* TcClF3 (Cmmm): r2SCAN+rVV10 energy above hull (E<sub>hull</sub>) 96 meV per atom, E<sub>coh</sub> per atom 4.08 eV atom⁻¹, calculated density 3.92 g/cm3
* Sr2LaSi4 (Immm): r2SCAN calculated density 4.09 g/cm3, energy above the convex hull of competing phases 21 meV per atom, E<sub>coh</sub> per atom 4.34 eV atom⁻¹, density of states at the Fermi energy 0.48 per eV per atom